First-principles data

Task: estimate the r2SCAN meta-GGA result for Zr₅Ge₂As₂ (No. 64).
Answer: energy above hull 0.0 meV/atom, cohesive energy 5.77 eV/atom, states at Fermi level 0.29 per eV per atom, unenhanced Sommerfeld coefficient 6.12 mJ/(mol K²) and density 7.10 g/cm³

Q: What does r2SCAN meta-GGA give for RbMg₄Mn₆O₁₅ (No. 229)?
A: The energy above hull is 0.0 meV/atom, the cohesive energy is 5.07 eV/atom, the states at Fermi level is 0.05 per eV per atom, the unenhanced Sommerfeld coefficient is 3.1 mJ/(mol K²) and the density is 4.42 g/cm³.

Q: What does r2SCAN meta-GGA give for CaAu₂In (No. 225)?
A: The energy above hull is 38 meV/atom, the cohesive energy is 3.47 eV/atom, the states at Fermi level is 0.36 per eV per atom, the unenhanced Sommerfeld coefficient is 3.40 mJ/(mol K²), the density is 10.7 g/cm³ and the formation energy with spin-orbit coupling is -0.631 eV/atom.

Task: estimate the r2SCAN meta-GGA result for YPt₅Si₂ (No. 71).
Answer: energy above hull 53 meV/atom, cohesive energy 6.19 eV/atom, states at Fermi level 0.38 per eV per atom, unenhanced Sommerfeld coefficient 7.12 mJ/(mol K²), density 14.13 g/cm³ and formation energy with spin-orbit coupling -0.933 eV/atom

Task: estimate the r2SCAN meta-GGA result for MnNi₄Zn (No. 2).
Answer: energy above hull 94 meV/atom, cohesive energy 4.01 eV/atom, states at Fermi level 0.68 per eV per atom, unenhanced Sommerfeld coefficient 9.66 mJ/(mol K²) and density 8.63 g/cm³

Task: estimate the r2SCAN meta-GGA result for NiRh₂ (No. 47).
Answer: energy above hull 38 meV/atom, cohesive energy 5.14 eV/atom, states at Fermi level 1.13 per eV per atom, unenhanced Sommerfeld coefficient 8.01 mJ/(mol K²) and density 11.37 g/cm³

Q: What does r2SCAN meta-GGA give for BaPtN (No. 131)?
A: The energy above hull is 0.0 meV/atom, the cohesive energy is 4.94 eV/atom, the states at Fermi level is 0.28 per eV per atom, the unenhanced Sommerfeld coefficient is 2.01 mJ/(mol K²), the density is 9.14 g/cm³ and the formation energy with spin-orbit coupling is -0.754 eV/atom.

Q: What does r2SCAN meta-GGA give for Co₂GeP (No. 14)?
A: The energy above hull is 0.0 meV/atom, the cohesive energy is 4.55 eV/atom, the states at Fermi level is 0.17 per eV per atom, the unenhanced Sommerfeld coefficient is 1.60 mJ/(mol K²) and the density is 7.70 g/cm³.

Task: estimate the r2SCAN meta-GGA result for La₃AgIn₁₂ (No. 123).
Answer: energy above hull 36 meV/atom, cohesive energy 3.14 eV/atom, states at Fermi level 0.34 per eV per atom, unenhanced Sommerfeld coefficient 13.0 mJ/(mol K²) and density 7.56 g/cm³

Task: estimate the r2SCAN meta-GGA result for Ca₃Au₂Bi (No. 164).
Answer: energy above hull 57 meV/atom, cohesive energy 3.44 eV/atom, states at Fermi level 0.27 per eV per atom, unenhanced Sommerfeld coefficient 3.78 mJ/(mol K²), density 7.61 g/cm³ and formation energy with spin-orbit coupling -0.863 eV/atom

Task: estimate the r2SCAN meta-GGA result for Zr₄AlSn (No. 97).
Answer: energy above hull 44 meV/atom, cohesive energy 5.39 eV/atom, states at Fermi level 0.78 per eV per atom, unenhanced Sommerfeld coefficient 10.98 mJ/(mol K²), density 6.44 g/cm³ and formation energy with spin-orbit coupling -0.456 eV/atom

Q: What does r²SCAN+rVV10 give for SrCoB (No. 129)?
A: The energy above hull is 14 meV/atom, the cohesive energy is 4.63 eV/atom, the states at Fermi level is 0.22 per eV per atom, the unenhanced Sommerfeld coefficient is 1.59 mJ/(mol K²) and the density is 4.55 g/cm³.

Q: What does r2SCAN meta-GGA give for MoNiRhPt (No. 119)?
A: The energy above hull is 14 meV/atom, the cohesive energy is 5.59 eV/atom, the states at Fermi level is 0.73 per eV per atom, the unenhanced Sommerfeld coefficient is 6.84 mJ/(mol K²), the density is 13.74 g/cm³ and the formation energy with spin-orbit coupling is -0.236 eV/atom.

Q: What does r2SCAN meta-GGA give for HfPd₇Ga₂ (No. 139)?
A: The energy above hull is 52 meV/atom, the cohesive energy is 4.76 eV/atom, the states at Fermi level is 0.35 per eV per atom, the unenhanced Sommerfeld coefficient is 8.2 mJ/(mol K²), the density is 10.97 g/cm³ and the formation energy with spin-orbit coupling is -0.684 eV/atom.

Task: estimate the r2SCAN meta-GGA result for LaScCu₂Ge₂ (No. 164).
Answer: energy above hull 0.0 meV/atom, cohesive energy 4.65 eV/atom, states at Fermi level 0.31 per eV per atom, unenhanced Sommerfeld coefficient 4.44 mJ/(mol K²) and density 6.66 g/cm³

Q: What does r2SCAN meta-GGA give for CaIr₂Si₂ (No. 139)?
A: The energy above hull is 0.0 meV/atom, the cohesive energy is 6.16 eV/atom, the states at Fermi level is 0.25 per eV per atom, the unenhanced Sommerfeld coefficient is 3.00 mJ/(mol K²), the density is 9.58 g/cm³ and the formation energy with spin-orbit coupling is -1.001 eV/atom.

Q: What does r2SCAN meta-GGA give for Ba₁₂IrAg₆ (No. 148)?
A: The energy above hull is 54 meV/atom, the cohesive energy is 2.75 eV/atom, the states at Fermi level is 0.66 per eV per atom, the unenhanced Sommerfeld coefficient is 29.6 mJ/(mol K²), the density is 4.78 g/cm³ and the formation energy with spin-orbit coupling is -0.173 eV/atom.

Q: What does r2SCAN meta-GGA give for Ca4GaSn3 (Pmm2)?
A: The energy above hull is 7 meV/atom, the cohesive energy is 3.34 eV/atom, the states at Fermi level is 0.24 per eV per atom, the unenhanced Sommerfeld coefficient is 4.56 mJ/(mol K²), the density is 4.14 g/cm³ and the formation energy with spin-orbit coupling is -0.720 eV/atom.

Q: What does r²SCAN+rVV10 give for Y₄Se₂S (No. 166)?
A: The energy above hull is 7 meV/atom, the cohesive energy is 5.52 eV/atom, the states at Fermi level is 0.56 per eV per atom, the unenhanced Sommerfeld coefficient is 9.17 mJ/(mol K²) and the density is 5.24 g/cm³.

Task: estimate the r2SCAN meta-GGA result for CrFe₁₄Ga (No. 65).
Answer: energy above hull 29 meV/atom, cohesive energy 4.48 eV/atom, states at Fermi level 0.56 per eV per atom, unenhanced Sommerfeld coefficient 21.3 mJ/(mol K²) and density 7.86 g/cm³

Task: estimate the r2SCAN meta-GGA result for NbPd₄Au₃ (No. 139).
Answer: energy above hull 26 meV/atom, cohesive energy 4.39 eV/atom, states at Fermi level 0.47 per eV per atom, unenhanced Sommerfeld coefficient 8.88 mJ/(mol K²), density 14.27 g/cm³ and formation energy with spin-orbit coupling -0.261 eV/atom

Task: estimate the r2SCAN meta-GGA result for Sc6Ru5Ir (Immm).
Answer: energy above hull 0.0 meV/atom, cohesive energy 5.90 eV/atom, states at Fermi level 0.62 per eV per atom, unenhanced Sommerfeld coefficient 17.4 mJ/(mol K²), density 8.21 g/cm³ and formation energy with spin-orbit coupling -0.667 eV/atom

Q: What does r2SCAN meta-GGA give for Ni15Al4Ge (P4/mmm)?
A: The energy above hull is 1 meV/atom, the cohesive energy is 4.79 eV/atom, the states at Fermi level is 0.57 per eV per atom, the unenhanced Sommerfeld coefficient is 27.0 mJ/(mol K²) and the density is 8.03 g/cm³.

Q: What does r2SCAN meta-GGA give for La₅Al₂ (No. 72)?
A: The energy above hull is 42 meV/atom, the cohesive energy is 4.08 eV/atom, the states at Fermi level is 1.06 per eV per atom, the unenhanced Sommerfeld coefficient is 17.43 mJ/(mol K²) and the density is 5.64 g/cm³.

Task: estimate the r2SCAN meta-GGA result for Y₂MgSnC (No. 123).
Answer: energy above hull 0.0 meV/atom, cohesive energy 4.80 eV/atom, states at Fermi level 0.09 per eV per atom, unenhanced Sommerfeld coefficient 1.10 mJ/(mol K²), density 5.16 g/cm³ and formation energy with spin-orbit coupling -0.635 eV/atom

Task: estimate the r2SCAN meta-GGA result for Y₃Cu₆Sn₅ (No. 71).
Answer: energy above hull 20 meV/atom, cohesive energy 4.14 eV/atom, states at Fermi level 0.26 per eV per atom, unenhanced Sommerfeld coefficient 8.5 mJ/(mol K²), density 7.64 g/cm³ and formation energy with spin-orbit coupling -0.426 eV/atom

Q: What does r2SCAN meta-GGA give for VNiRuRh (Pmmm)?
A: The energy above hull is 22 meV/atom, the cohesive energy is 5.52 eV/atom, the states at Fermi level is 0.65 per eV per atom, the unenhanced Sommerfeld coefficient is 6.12 mJ/(mol K²) and the density is 10.34 g/cm³.

Task: estimate the r2SCAN meta-GGA result for VFe₄Pd₁₅ (No. 123).
Answer: energy above hull 7 meV/atom, cohesive energy 4.42 eV/atom, states at Fermi level 0.52 per eV per atom, unenhanced Sommerfeld coefficient 24.6 mJ/(mol K²) and density 10.78 g/cm³

Q: What does r²SCAN+rVV10 give for K₄Pa₃USe₈ (No. 166)?
A: The energy above hull is 19 meV/atom, the cohesive energy is 4.82 eV/atom, the states at Fermi level is 0.37 per eV per atom, the unenhanced Sommerfeld coefficient is 13.8 mJ/(mol K²), the density is 6.13 g/cm³ and the formation energy with spin-orbit coupling is -1.567 eV/atom.

Task: estimate the r2SCAN meta-GGA result for Ni₂Ga (No. 164).
Answer: energy above hull 26 meV/atom, cohesive energy 4.35 eV/atom, states at Fermi level 0.46 per eV per atom, unenhanced Sommerfeld coefficient 3.27 mJ/(mol K²) and density 9.10 g/cm³

Q: What does r2SCAN meta-GGA give for CaPd₃Sn₂ (No. 62)?
A: The energy above hull is 0.0 meV/atom, the cohesive energy is 4.19 eV/atom, the states at Fermi level is 0.41 per eV per atom, the unenhanced Sommerfeld coefficient is 5.76 mJ/(mol K²), the density is 8.45 g/cm³ and the formation energy with spin-orbit coupling is -0.696 eV/atom.

Task: estimate the r2SCAN meta-GGA result for Sr₂Mg₄Ag₃Zn (No. 115).
Answer: energy above hull 66 meV/atom, cohesive energy 2.21 eV/atom, states at Fermi level 0.51 per eV per atom, unenhanced Sommerfeld coefficient 11.9 mJ/(mol K²) and density 4.40 g/cm³